Computed values

LDA gives CoZn [#221] a cell volume (2 atoms) of 21.99 Å³.

rev-vdW-DF2 predicts that GeH<sub>2</sub>Br<sub>2</sub> [#15] has a cell volume (20 atoms) of 470.2 Å³.

r2SCAN+D3 gives rock-salt SrO [#225] a cell volume of 135.8 Å³ and a number of formula units Z of 4.

PBE+U gives EuTl<sub>4</sub>Te<sub>3</sub> [#140] a cell volume (Z = 4) of 1103 Å³ and a volume per atom of 34.46 Å³.

HSE06 predicts that Ag<sub>6</sub>CdGa [#123] has a cell volume of 142.5 Å³ and a number of formula units Z of 1.

r2SCANh predicts that Cu<sub>16</sub>HgIn<sub>8</sub>Al<sub>8</sub>S<sub>31</sub> [#1] has a cell volume of 1279 Å³, a number of formula units Z of 1 and a volume per atom of 19.98 Å³.

r²SCAN predicts that La<sub>3</sub>Al<sub>2</sub>Ge<sub>3</sub> [#63] has a cell volume of 769.6 Å³, a number of atoms in the cell of 32 and a volume per atom of 24.05 Å³.

r2SCAN+rVV10 gives IrBr<sub>3</sub> [#148] a cell volume (hexagonal axes, 24 atoms) of 626.6 Å³.

r2SCAN+rVV10 gives La<sub>2</sub>BeN<sub>2</sub> [#139] a cell volume (Z = 2) of 162.6 Å³ and a volume per atom of 16.26 Å³.

PBE0 gives ordered In<sub>0.25</sub>Ga<sub>0.75</sub>P<sub>0.75</sub>Sb<sub>0.25</sub> [#6] a cell volume of 189.4 Å³ and a number of atoms in the cell of 8.

r²SCAN predicts that PbDyBiS<sub>4</sub> [#62] has a cell volume (Z = 4) of 714.8 Å³.

PET-OMat-S (machine-learned potential) predicts that hcp Mg [#194] has a cell volume of 45.35 Å³, a number of atoms in the cell of 2 and a volume per atom of 22.67 Å³.

PET-OMat-S (machine-learned potential) gives Cs<sub>2</sub>NaTaTe<sub>2</sub>Se<sub>2</sub> [#5] a cell volume (16 atoms) of 659.1 Å³ and a volume per atom of 41.19 Å³.

SevenNet-l3i5 (machine-learned potential) gives AlInO<sub>3</sub> [#12] a cell volume (Z = 4) of 244.2 Å³.

PBEsol gives rutile TiO<sub>2</sub> a cell volume (Z = 2) of 61.98 Å³.

r²SCAN predicts that TaV<sub>3</sub>B<sub>8</sub> [#191] has a cell volume (Z = 1) of 97.20 Å³.

PET-OMat-S (machine-learned potential) predicts that WRu<sub>2</sub>Al [#123] has a cell volume (4 atoms) of 56.97 Å³.

r²SCAN predicts that ordered Nb<sub>2</sub>BSn<sub>0.5</sub>Ge<sub>0.5</sub> [#187] has a cell volume (8 atoms) of 125.4 Å³.

r2SCAN+rVV10 gives C<sub>25</sub>H<sub>28</sub>N<sub>2</sub>O<sub>12</sub>S<sub>2</sub> [#1] a cell volume (69 atoms) of 658.3 Å³.

PET-MAD-S 1.6 (machine-learned potential) gives rock-salt YP [Fm-3m] a cell volume of 184.1 Å³, a number of atoms in the cell of 8 and a volume per atom of 23.01 Å³.

r²SCAN gives TaGe [#216] a cell volume of 197.2 Å³, a number of atoms in the cell of 8 and a volume per atom of 24.66 Å³.

r²SCAN gives RuPSe [#14] a cell volume (Z = 4) of 199.2 Å³.

PBEsol predicts that Ti4Al3 [P63/m] has a cell volume of 223.4 Å³ and a number of atoms in the cell of 14.

HSE06 gives Ta<sub>3</sub>Ti<sub>2</sub>W<sub>3</sub> [#71] a cell volume of 269.7 Å³, a number of formula units Z of 2 and a volume per atom of 16.85 Å³.

PET-OMAD-S+D3(BJ) (machine-learned potential) gives Sn<sub>2</sub>SSe<sub>3</sub> [#31] a cell volume of 278.2 Å³ and a number of formula units Z of 2.

MACE-MPA-0 (machine-learned potential) gives Zr4Si5Ge3 [Cm] a cell volume (24 atoms) of 412.4 Å³.

PBE gives ZrN [#194] a cell volume of 48.81 Å³ and a number of formula units Z of 2.

r²SCAN gives Ti4Cd3ZnB7 [Cmcm] a cell volume (Z = 4) of 702.6 Å³.

LDA gives PbMgSSe [#25] a cell volume (4 atoms) of 116.0 Å³.

r²SCAN predicts that Y<sub>2</sub>Pd<sub>5</sub>Ga [#107] has a cell volume of 286.1 Å³ and a number of formula units Z of 2.

r²SCAN gives Ca3Ni8Pt [R-3m] a cell volume (hexagonal axes, 36 atoms) of 527.0 Å³.

r²SCAN gives BaSe<sub>3</sub> [#63] a cell volume of 549.0 Å³ and a number of formula units Z of 4.